Computed values

At the vdW-DF-cx level, La2Ir3RhGe4 (P-4m2) (P = 5 GPa) shows a density of states within about 0.2 eV of the Fermi level of 0.565 states/eV per atom.
According to HSE06 hybrid DFT, Fe2PtAlC (P4/mmm) (fixed Fe2NiAlC cell) has a density of states within about 0.2 eV of the Fermi level of 0.267 states/eV per atom, a spin polarisation near the Fermi level of -41.62 % and a largest spin moment on one atom of 2.580 μB.
At the TM level, TiV4W (F-43m) (+2% biaxial strain in the (001) plane) shows a density of states within about 0.2 eV of the Fermi level of 1.429 states/eV per atom, an energy relative to the unstrained cell of 6.196 meV/atom and a mean in-plane stress, positive in tension of 3.507 GPa.
According to MS1, Si2BGe (C2/m) (remark: doubtful: a label or description may not fit the structure that was computed) has a density of states within about 0.2 eV of the Fermi level of 0.409 states/eV per atom.
According to r2SCAN meta-GGA, ScPt2Cd (P4/mmm) (P = 20 GPa) has a density of states within about 0.2 eV of the Fermi level of 0.235 states/eV per atom and a mean Fermi velocity of 8.727 10⁵ m/s.
At the r2SCAN meta-GGA level, LaSi3 (Pmmn) shows a density of states within about 0.2 eV of the Fermi level of 0.422 states/eV per atom.
According to WC, Ir2Ni3 (I4/mmm) has a density of states within about 0.2 eV of the Fermi level of 1.552 states/eV per atom.
According to r2SCAN meta-GGA, a (100)-oriented Mn2CrGeN surface (I4/mcm) (5.2 Å thin film) has a density of states within about 0.2 eV of the Fermi level of 0.589 states/eV per atom, a spin polarisation near the Fermi level of 10.39 % and a largest spin moment on one atom of 3.167 μB.
At the HISS level, a (11-20) film of YCuP (about 8 Å thick (on the ordered crystal's own axes)) shows a density of states within about 0.2 eV of the Fermi level of 0.559 states/eV per atom.
According to SCAN, TaAl3 (Pm-3m) has a density of states within about 0.2 eV of the Fermi level of 0.483 states/eV per atom and a mean Fermi velocity of 5.985 10⁵ m/s.
At the DFT (PBEsol) level, Ti4C2SnPb (P2/m) shows a density of states within about 0.2 eV of the Fermi level of 0.622 states/eV per atom.
According to r2SCAN meta-GGA, IrCu2Al3 (P-3m1) has a density of states within about 0.2 eV of the Fermi level of 0.253 states/eV per atom, a Drude plasma energy (mean over directions) of 6.023 eV, a Drude plasma energy (in the basal plane) of 6.324 eV, a Drude plasma energy (along c) of 5.370 eV, a resistivity times mean free path, ρλ (mean over directions) of 11.78 10⁻¹⁶ Ω m² and a resistivity times mean free path, ρλ (in the basal plane) of 10.76 10⁻¹⁶ Ω m².
At the r2SCAN meta-GGA level, BaPbTa2O6 (P4/mmm) (+1% biaxial strain in the (001) plane) shows a density of states within about 0.2 eV of the Fermi level of 0.342 states/eV per atom, an energy relative to the unstrained cell of 3.250 meV/atom and a mean in-plane stress, positive in tension of 3.929 GPa.
At the DFT-LDA level, V2Ni3 (I4/mmm) shows a density of states within about 0.2 eV of the Fermi level of 1.020 states/eV per atom.
At the DFT (PBEsol) level, Zr3WSe6 (R-3) shows a density of states within about 0.2 eV of the Fermi level of 0.613 states/eV per atom.
At the MS-PBEl level, MoCl3 (Pm-3m) (P = 0.5 GPa) shows a density of states within about 0.2 eV of the Fermi level of 1.167 states/eV per atom and a mean Fermi velocity of 3.523 10⁵ m/s.
According to r2SCAN+SOC, MnCoSi4 (P4/mmm) has a density of states within about 0.2 eV of the Fermi level of 0.510 states/eV per atom, a largest spin moment on one atom of 0.658 μB and a largest orbital moment on one atom, in size of 0.019 μB.
At the LAK level, B11 TiAu (P4/nmm) shows a density of states within about 0.2 eV of the Fermi level of 0.480 states/eV per atom and a mean Fermi velocity of 4.350 10⁵ m/s.
At the DFT (PBEsol) level, a (100) surface slab of Ta2WB2 (roughly 12 angstroms thick, using the ordered phase's crystallographic axes, outermost tantalum atoms replaced by molybdenum) shows a density of states within about 0.2 eV of the Fermi level of 0.447 states/eV per atom.
According to AM05, TaRhCoCu (F-43m) has a density of states within about 0.2 eV of the Fermi level of 0.296 states/eV per atom and a mean Fermi velocity of 4.139 10⁵ m/s.
According to DFT (PBEsol), RuNiPd4 (Amm2) has a density of states within about 0.2 eV of the Fermi level of 1.766 states/eV per atom, a spin polarisation near the Fermi level of -28.24 % and a largest spin moment on one atom of 0.832 μB.
At the r2SCAN-L level, YbScRh2Te2 (P-4m2) (biaxially strained by -1% in the (001) plane) shows a density of states within about 0.2 eV of the Fermi level of 0.559 states/eV per atom, an energy relative to the unstrained cell of 2.518 meV/atom and a mean in-plane stress, positive in tension of -1.713 GPa.
According to DFT-LDA, HfNb2P (Cmcm) (P = 10 GPa) has a density of states within about 0.2 eV of the Fermi level of 0.474 states/eV per atom.
At the rev-vdW-DF2 level, beta-Nb2C (P-31m) shows a density of states within about 0.2 eV of the Fermi level of 0.469 states/eV per atom.
At the DFT-LDA level, Pd3Cu2 (R-3m) (at 8 GPa) shows a density of states within about 0.2 eV of the Fermi level of 0.886 states/eV per atom.
According to DFT (PBEsol), Ce2CuRuSi2 (P-4m2) (biaxially strained by +1.5% in the (001) plane) (remark: doubtful) has a density of states within about 0.2 eV of the Fermi level of 2.396 states/eV per atom.
At the r2SCAN+D3(BJ)-ATM+SOC level, a (10-10)-oriented Nb4V2Mo3 surface (P-3m1) (15.5 Å thin film) shows a density of states within about 0.2 eV of the Fermi level of 1.037 states/eV per atom.
At the SCAN+rVV10 level, ordered Hf0.125Zr0.875 (Immm) (biaxially strained by +2.4% in the (100) plane) shows a density of states within about 0.2 eV of the Fermi level of 1.050 states/eV per atom.
At the DFT (PBEsol) level, YRh2B2C (I4/mmm) (at 10 GPa) shows a density of states within about 0.2 eV of the Fermi level of 0.327 states/eV per atom.
According to r2SCAN meta-GGA, Mg3Cu2In (P4/mmm) (biaxially strained by -1.5% in the (001) plane) has a density of states within about 0.2 eV of the Fermi level of 0.274 states/eV per atom.
According to GAM, inverse Heusler Fe2CoSi (F-43m) (+2% biaxial strain in the (001) plane) has a density of states within about 0.2 eV of the Fermi level of 0.704 states/eV per atom, a mean Fermi velocity of 3.587 10⁵ m/s, a spin polarisation near the Fermi level of -41.12 %, a largest spin moment on one atom of 2.813 μB, an energy relative to the unstrained cell of 6.458 meV/atom and a mean in-plane stress, positive in tension of 5.163 GPa.
According to HISS, a (11-20)-oriented YHfPt4Ga2 surface (P-6m2) (8.6 Å thin film) has a density of states within about 0.2 eV of the Fermi level of 0.455 states/eV per atom.